r2SCAN+U gives rutile FeF2 a cell volume V (6 atoms) of 73.50 Å³. PET-OMAD-S (machine-learned potential) predicts that monoclinic Al2GaScN4 in Cm has a volume of the conventional unit cell (16 atoms) of 185.5 Å³. DFT-r2SCAN gives monoclinic Dy3SbO3 in C2/m a conventional cell volume of 515.5 Å³ and a number of formula units Z of 4. MACE-MPA-0 (machine-learned potential) gives cubic Zn4Pd7NiHf4 in P-43m a cell volume of 257.0 Å³ and a number of formula units Z of 1.